DFT results

| Crystal | Symmetry | Theory | Remark | Result |
|---|---|---|---|---|
| AcCsSSe | R3m | LAK | doubtful | reciprocal of the direction-averaged inverse hole effective mass 1.084 m_0 |
| Mo8VW3 | Immm | r2SCAN meta-GGA | - | N_3d(EF) of V in states/(eV·V atom) 0.66; N_5d(EF) of W in states/(eV·W atom) 0.36; N_4d(EF) of Mo in states/(eV·Mo atom) 0.41 |